Calculated properties

triclinic Li8NbO6 (space group #2) by r²SCAN => convex hull distance ΔE_hull 57 meV per atom, cohesion energy 4.59 eV atom⁻¹, D_calc 3.13 g/cm3
CaAu3Sn (space group P4/nmm) by r²SCAN => free-carrier plasma frequency 4.39 eV, v_F,rms 6.34 ×10⁵ m/s, electrical resistivity times electron MFP 17.6 ×10⁻¹⁶ Ω m², minimum plasma frequency 4.14 eV, plasma frequency along the direction where it is highest 4.84 eV, product of bulk resistivity and mean free path (ρ_0λ) along the optimal axis 14.4 ×10⁻¹⁶ Ω m²
hexagonal Hf3Zr3IrSb2 (space group #189) by r²SCAN => average atomic basin volume of hafnium from Bader analysis 17.1 Å^3, average atomic basin volume of zirconium from Bader analysis 17.6 Å^3, average atomic basin volume of iridium from Bader analysis 28.4 Å^3, average atomic basin volume of antimony from Bader analysis 30.5 Å^3
rhombohedral Ba2PtCu (space group #160) by PBEsol + SOC => a-axis resistivity at 300 K 43 uOhm cm, resistivity parallel to c at 300 K 41 uOhm cm
monolayer HfSe2 contacted by Ti3C2Cl2 by r2SCAN+rVV10 => rigid work of separation 0.243 J/m2, interlayer distance 3.39 Å, work function Φ of the contact 4.527 eV, vacuum level change (sheet-covered minus bare surface) 0.475 eV
orthorhombic MgLi2SiSe4 (space group #31) by HSE06 (remark: doubtful) => hole effective mass (harmonic mean over directions) 0.913 m0
tetragonal Ti2Ta2Ir (space group #139) by r²SCAN => abs. cross section per particle volume (small sphere in water, 400–700 nm) 14 μm²/μm³, abs. cross section per particle volume (small sphere in water, 700–1350 nm) 3.5 μm²/μm³
double perovskite Ba2MoNiO6 (space group #225) by DD-PBE0 (remark: not the ground state) => computed band-gap energy 2.83 eV